Calculated properties

formula & space group & method & result \\
\hline
Ca6AlN5 & P6_3/mcm & r2SCAN meta-GGA & mean electron mass 0.40 m_e \\
TaVRu & P4/nmm & r2SCAN meta-GGA & resistivity times mean free path along worst axis 23.3 ×10⁻¹⁶ Ω m²; spin polarisation of current -8 % \\